DFT results

Compound	Space group	Functional	Double refraction	Refractive index
As₄IKO₆	P6/mmm	r²SCAN, of the electrons alone, at long wavelengths	0.382	2.024
SbPO4	P21/m	r²SCAN, of the electrons alone	0.165	1.872